formula	symmetry	functional	result
Mg2WMo	P4mm, #99	PBEsol	unit cell volume 72.17 Å³; number of formula units Z 1; volume per atom 18.04 Å³
Li4LaTe4	P-3m1, #164	r²SCAN+D4	unit cell volume (9 atoms) 246.8 Å³; volume per atom 27.42 Å³